DFT results

## GaBiS$_{2}$ (space group P2/c)
PET-OMat-S (machine-learned potential) results
cell volume V (Z = 2): 186.8 Å³